First-principles data

orthorhombic WTa [Cmmm, no. 65] by PBE => conventional cell volume (4 atoms) 68.09 Å³
hexagonal P4O10 [R3c] by optB88-vdW => conventional cell volume (hexagonal axes, 84 atoms) 1174 Å³, volume per atom 13.98 Å³